r2SCAN meta-GGA predicts that orthorhombic lanthanum platinum antimonide La2Pt8Sb [Amm2, no. 38] has a n(Sb 5s) per atom summed over filled states of 1.5, a barycentre of the filled part of the Sb 5s band referenced to the Fermi energy of -10.81 eV, a n(Sb 5p) per atom summed over filled states of 3.3 and a barycentre of the filled part of the Sb 5p band referenced to the Fermi energy of -4.63 eV.
r2SCAN+rVV10 gives Sr3Al2Bi4 [C2/c] a n(Al 3p) per atom summed over filled states of 1.9, a n(Bi 6s) per atom summed over filled states of 1.7, a normalized first moment of the occupied Bi 6s projected density of states about the VBM of -11.03 eV, a n(Bi 6p) per atom summed over filled states of 4.3 and a normalized first moment of the occupied Bi 6p projected density of states about the VBM of -2.27 eV.
r2SCAN meta-GGA predicts that orthorhombic Sc-Co-Ga compound ScCoGa2 [Pnma, no. 62] has a n(Sc 3d) per atom summed over filled states of 1.8, a barycentre of the filled part of the Sc 3d band referenced to the Fermi energy of -2.06 eV, a n(Co 3d) per atom summed over filled states of 8.0, a barycentre of the filled part of the Co 3d band referenced to the Fermi energy of -1.65 eV, a n(Ga 4s) per atom summed over filled states of 1.1 and a barycentre of the filled part of the Ga 4s band referenced to the Fermi energy of -6.98 eV.
r2SCAN+U predicts that monoclinic Ag2CuP2O7 [C2/c, no. 15] has a n(O 2p) per atom summed over filled states of 5.1 and a normalized first moment of the occupied O 2p projected density of states about the VBM of -4.26 eV.
r2SCAN meta-GGA gives orthorhombic sodium thallium platinum oxide NaTlPtO4 [Imma, no. 74] a n(Tl 6s) per atom summed over filled states of 0.9, a normalized first moment of the occupied Tl 6s projected density of states about the VBM of -5.40 eV, a n(Tl 6p) per atom summed over filled states of 0.7, a normalized first moment of the occupied Tl 6p projected density of states about the VBM of -3.83 eV, a n(Pt 5d) per atom summed over filled states of 7.6 and a normalized first moment of the occupied Pt 5d projected density of states about the VBM of -3.73 eV.
r2SCAN+rVV10 predicts that monoclinic cesium potassium vanadium bromide CsK2VBr8 [P2/m, no. 10] has a n(Cs 5p) per atom summed over filled states of 6.0, a barycentre of the filled part of the Cs 5p band referenced to the Fermi energy of -7.41 eV, a n(K 3p) per atom summed over filled states of 6.0, a barycentre of the filled part of the K 3p band referenced to the Fermi energy of -12.75 eV, a n(V 3d) per atom summed over filled states of 3.5 and a barycentre of the filled part of the V 3d band referenced to the Fermi energy of -2.69 eV.
r2SCAN+rVV10 gives rhombohedral thallium tin chloride TlSnCl3 [R-3, no. 148] a n(Cl 3p) per atom summed over filled states of 5.4 and a normalized first moment of the occupied Cl 3p projected density of states about the VBM of -2.11 eV.
r2SCAN+rVV10 gives CsAsTe2 [P21/c] a n(Cs 5p) per atom summed over filled states of 6.0, a normalized first moment of the occupied Cs 5p projected density of states about the VBM of -8.53 eV, a n(As 4s) per atom summed over filled states of 1.9, a normalized first moment of the occupied As 4s projected density of states about the VBM of -10.66 eV, a n(As 4p) per atom summed over filled states of 3.1 and a normalized first moment of the occupied As 4p projected density of states about the VBM of -3.62 eV.
r2SCAN meta-GGA gives tetragonal Sr-Au-Zn compound Sr5AuZn4 [P4/mmm, no. 123] a n(Au 5d) per atom summed over filled states of 9.9, a barycentre of the filled part of the Au 5d band referenced to the Fermi energy of -4.48 eV, a n(Zn 3d) per atom summed over filled states of 10 and a barycentre of the filled part of the Zn 3d band referenced to the Fermi energy of -7.20 eV.
r2SCAN+rVV10 predicts that orthorhombic Cu2GeTe3 [Fdd2, no. 43] has a n(Cu 3d) per atom summed over filled states of 9.8, a barycentre of the filled part of the Cu 3d band referenced to the Fermi energy of -2.81 eV, a n(Ge 4s) per atom summed over filled states of 1.5, a barycentre of the filled part of the Ge 4s band referenced to the Fermi energy of -9.75 eV, a n(Ge 4p) per atom summed over filled states of 2.4 and a n(Te 5s) per atom summed over filled states of 1.8.
r2SCAN meta-GGA predicts that monoclinic lanthanum nickel nitride La4Ni2N [C2/m, no. 12] has a n(La 5d) per atom summed over filled states of 2.1, a barycentre of the filled part of the La 5d band referenced to the Fermi energy of -1.85 eV, a n(La 4f) per atom summed over filled states of 0.2, a barycentre of the filled part of the La 4f band referenced to the Fermi energy of -1.73 eV, a n(Ni 3d) per atom summed over filled states of 8.8 and a barycentre of the filled part of the Ni 3d band referenced to the Fermi energy of -1.86 eV.
r2SCAN+rVV10 predicts that rhombohedral MoTeS [R3m, no. 160] has a n(S 3p) per atom summed over filled states of 4.4 and a normalized first moment of the occupied S 3p projected density of states about the VBM of -3.99 eV.
r2SCAN meta-GGA gives monoclinic cesium barium cerium oxide Cs3Ba2CeO6 [C2/m, no. 12] a n(Ce 4f) per atom summed over filled states of 0.9, a barycentre of the filled part of the Ce 4f band referenced to the Fermi energy of -0.54 eV, a n(O 2p) per atom summed over filled states of 5.1 and a barycentre of the filled part of the O 2p band referenced to the Fermi energy of -0.90 eV.
r2SCAN meta-GGA predicts that tetragonal Y-Sc-In compound YSc4In5 [P4/mmm, no. 123] has a n(Y 4d) per atom summed over filled states of 2.2, a barycentre of the filled part of the Y 4d band referenced to the Fermi energy of -1.84 eV, a n(Sc 3d) per atom summed over filled states of 1.9, a barycentre of the filled part of the Sc 3d band referenced to the Fermi energy of -1.47 eV, a n(In 5s) per atom summed over filled states of 1.2 and a barycentre of the filled part of the In 5s band referenced to the Fermi energy of -5.91 eV.
r2SCAN meta-GGA gives rhombohedral calcium bismuth titanium oxide CaBi2TiO6 [R3, no. 146] a n(O 2p) per atom summed over filled states of 5.0 and a normalized first moment of the occupied O 2p projected density of states about the VBM of -2.38 eV.
r2SCAN+rVV10 predicts that monoclinic C13H9CoNO5 [C2/c, no. 15] has a n(N 2p) per atom summed over filled states of 2.2, a normalized first moment of the occupied N 2p projected density of states about the VBM of -8.19 eV, a n(H 1s) per atom summed over filled states of 0.6, a normalized first moment of the occupied H 1s projected density of states about the VBM of -7.54 eV, a n(Co 3d) per atom summed over filled states of 7.2 and a normalized first moment of the occupied Co 3d projected density of states about the VBM of -2.16 eV.
r2SCAN+rVV10 predicts that hexagonal rubidium molybdenum phosphide Rb6MoP4 [P6_3mc, no. 186] has a n(Rb 4p) per atom summed over filled states of 6.0, a normalized first moment of the occupied Rb 4p projected density of states about the VBM of -11.99 eV, a n(Mo 4d) per atom summed over filled states of 5.1, a n(P 3p) per atom summed over filled states of 4.3 and a normalized first moment of the occupied P 3p projected density of states about the VBM of -1.41 eV.
r2SCAN+rVV10 predicts that orthorhombic Cs2Sn2ICl5 [Amm2, no. 38] has a n(Cs 5p) per atom summed over filled states of 6.0, a normalized first moment of the occupied Cs 5p projected density of states about the VBM of -8.93 eV, a n(Sn 5s) per atom summed over filled states of 1.9, a normalized first moment of the occupied Sn 5s projected density of states about the VBM of -5.93 eV, a n(Sn 5p) per atom summed over filled states of 1.5 and a n(I 5p) per atom summed over filled states of 5.4.
r2SCAN+U predicts that trigonal CaMn(SO4)2 [P-3m1, no. 164] has a n(Mn 3d) per atom summed over filled states of 5.1, a normalized first moment of the occupied Mn 3d projected density of states about the VBM of -1.74 eV, a n(S 3p) per atom summed over filled states of 1.2, a normalized first moment of the occupied S 3p projected density of states about the VBM of -6.85 eV, a n(O 2p) per atom summed over filled states of 5.0 and a normalized first moment of the occupied O 2p projected density of states about the VBM of -3.61 eV.
r2SCAN+U predicts that CuPtTaO6 [P42nm] has a n(Cu 3d) per atom summed over filled states of 9.0, a barycentre of the filled part of the Cu 3d band referenced to the Fermi energy of -4.50 eV, a n(Pt 5d) per atom summed over filled states of 7.4, a barycentre of the filled part of the Pt 5d band referenced to the Fermi energy of -4.25 eV, a n(Ta 5d) per atom summed over filled states of 2.3 and a barycentre of the filled part of the Ta 5d band referenced to the Fermi energy of -4.60 eV.
r2SCAN meta-GGA gives monoclinic La-Rh-Au compound La5Rh2Au5 [C2/m, no. 12] a n(Au 5d) per atom summed over filled states of 9.6 and a barycentre of the filled part of the Au 5d band referenced to the Fermi energy of -4.89 eV.
r2SCAN meta-GGA gives orthorhombic Fe-Ni-Pt compound Fe3Ni3Pt2 [Pmmm, no. 47] a n(Fe 3d) per atom summed over filled states of 6.6, a barycentre of the filled part of the Fe 3d band referenced to the Fermi energy of -3.43 eV, a n(Ni 3d) per atom summed over filled states of 8.8, a barycentre of the filled part of the Ni 3d band referenced to the Fermi energy of -2.24 eV, a n(Pt 5d) per atom summed over filled states of 9.1 and a barycentre of the filled part of the Pt 5d band referenced to the Fermi energy of -4.10 eV.
r2SCAN meta-GGA gives orthorhombic titanium niobium vanadium boride Ti2Nb2VB6 [Cmmm, no. 65] a n(B 2p) per atom summed over filled states of 2.6 and a barycentre of the filled part of the B 2p band referenced to the Fermi energy of -4.42 eV.
r2SCAN meta-GGA predicts that orthorhombic cesium tantalum tungsten oxide CsTaWO6 [Imma, no. 74] has a n(O 2p) per atom summed over filled states of 4.9 and a normalized first moment of the occupied O 2p projected density of states about the VBM of -2.20 eV.